PW91 gives Co2NiCu in I4/mmm (remark: another spin order may be lower) a magnetic moment of 3.80 μB/formula unit.
r2SCAN+rVV10 predicts that Cs6In5AlF18 in P-3m1 has a net moment m per formula unit of 0.00 μB.